Simulation summary

formula; symmetry; system; theory; result
Al4NPSbAs; I-4; -; r2SCAN meta-GGA; softest optical mode frequency at q = 0 (negative if unstable) 115.7 cm⁻¹
InAl2P2Sb; P3m1; -; r2SCAN meta-GGA; softest optical mode frequency at q = 0 (negative if unstable) 47.30 cm⁻¹
GaBNP; P3m1; -3.6% biaxial strain in the (0001) plane; DFT (PBEsol); "softest optical mode frequency at q = 0 (negative if unstable) 158.6 cm⁻¹; Tr(κ_L)/3 at 300 K 200.5 W/(m K); κ_ph(300 K) perpendicular to the c axis 233.2 W/(m K); c-axis component of the lattice thermal conductivity tensor at 300 K 135.0 W/(m K); mean phonon thermal conductivity κ_ph at 300 K, excluding phonon-isotope scattering 219.5 W/(m K)"
Nb2Pd3; Immm; -; MACE-MPA-0 (machine-learned potential); softest optical mode frequency at q = 0 (negative if unstable) 69.38 cm⁻¹